Crystal	Symmetry	Theory	Remark	Result
PtPdSi	I-4m2	PBEsol	-	unit-cell volume (6 atoms) 90.95 Å³; volume per atom 15.16 Å³
Cu8O3S	No. 111	MACE-MPA-0+D3(BJ) (machine-learned potential)	doubtful: it relaxed to a cell whose proportions differ from the given one's by over 8%	cell volume V 166.8 Å³; number of atoms in the cell 12
PtTe (platinum telluride)	No. 166	vdW-DF2	-	cell volume V (hexagonal axes, 12 atoms) 324.2 Å³; volume per atom 27.02 Å³
anti-Ruddlesden-Popper Ca4Sb2O	No. 139	LDA	-	unit-cell volume (Z = 2) 335.2 Å³
RuPdP (ruthenium palladium phosphide)	No. 216	PBEsol	-	cell volume V 169.1 Å³; number of formula units Z 4
Ru2PtNiBa2Ge4	No. 115	PET-MAD-S 1.6 (machine-learned potential)	-	cell volume (Z = 1) 216.2 Å³
Al2InGaP3As	Cm	GFN1-xTB (tight binding)	-	unit cell volume 363.0 Å³; number of atoms in the cell 16
LaPd2As2 (lanthanum palladium arsenide)	No. 139	PBE	-	cell volume V (Z = 2) 199.1 Å³; volume per atom 19.91 Å³
Li4HI3	No. 221	PET-OMAD-S (machine-learned potential)	-	volume of the unit cell 186.5 Å³; number of formula units Z 1
TiHfGe2O8	No. 44	HSE06	-	cell volume V 248.4 Å³; number of atoms in the cell 24
Zr-Ru-Rh compound Zr4RuRh3	No. 38	PBEsol	-	cell volume 279.7 Å³; number of atoms in the cell 16
Pt-Ir-Cu-Al compound Pt3Ir2CuAl6	No. 65	r²SCAN	-	cell volume 332.3 Å³; number of formula units Z 2; volume per atom 13.85 Å³
dicesium uranyl tetrachloride	No. 12	PBEsol	-	unit-cell volume 515.5 Å³; number of formula units Z 2; volume per atom 28.64 Å³
Zr-Ag-In compound ZrAgIn	No. 216	r²SCAN	-	volume of the conventional unit cell 270.9 Å³; number of atoms in the cell 12; volume per atom 22.58 Å³
SnInNi2Co2Sb2	No. 25	vdW-DF-cx	-	volume of the conventional unit cell 136.0 Å³; number of formula units Z 1; volume per atom 17.00 Å³
SnSrBr2I2	No. 160	rev-vdW-DF2	-	unit cell volume (hexagonal axes) 704.1 Å³; number of atoms in the cell 18
CdSc2PbO6 (cadmium scandium lead oxide)	No. 187	MACE-MPA-0 (machine-learned potential)	-	unit-cell volume (Z = 1) 140.8 Å³; volume per atom 14.08 Å³
La-Ni-Ga compound La4NiGa12	No. 229	r²SCAN	-	unit cell volume 696.0 Å³; number of atoms in the cell 34; volume per atom 20.47 Å³
LaMnFeGe2 (lanthanum manganese iron germanide)	No. 119	PBE	-	volume of the unit cell 180.2 Å³; number of formula units Z 2; volume per atom 18.02 Å³
Cu4ICl3	No. 215	PBEsol	-	cell volume 162.8 Å³; number of formula units Z 1; volume per atom 20.35 Å³
Ni3NbO6 (nickel niobium oxide)	No. 5	r²SCAN+U	-	unit cell volume (20 atoms) 225.0 Å³
TaSBr3	No. 2	r²SCAN+rVV10	-	unit cell volume 288.3 Å³; number of formula units Z 2; volume per atom 28.83 Å³
Ru-Ir-Ni compound RuIr6Ni	No. 123	HSE12s	-	volume of the unit cell 107.5 Å³; number of atoms in the cell 8
Mn4GaAl5	C2/m	r²SCAN	-	cell volume V 302.6 Å³; number of formula units Z 2
Ba2NiPt4Ge3 (barium nickel platinum germanide)	No. 115	r²SCAN	-	unit cell volume (10 atoms) 204.4 Å³; volume per atom 20.44 Å³
HfZrTi2Ge4Si4	C222	r²SCAN	-	unit cell volume 385.0 Å³; number of formula units Z 2; volume per atom 16.04 Å³
Mg2MnIrO6	R3	r²SCAN	-	unit-cell volume (hexagonal axes) 298.2 Å³; number of atoms in the cell 30; volume per atom 9.940 Å³
Hf-Au compound HfAu	No. 129	PBEsol	-	unit cell volume (Z = 2) 75.36 Å³; volume per atom 18.84 Å³
Si2GeC	No. 115	PET-OMat-S (machine-learned potential)	-	unit-cell volume (Z = 1) 61.38 Å³
MgZnSe2	Pmc21	PBEsol	-	unit cell volume 194.0 Å³; number of formula units Z 2
Rb2LiRhH6 (rubidium lithium rhodium hydride)	No. 164	r²SCAN+D3(BJ)	-	volume of the unit cell (10 atoms) 145.3 Å³
Ca2Cu2Te3 (calcium copper telluride)	No. 2	r²SCAN	-	volume of the unit cell (Z = 6) 1137 Å³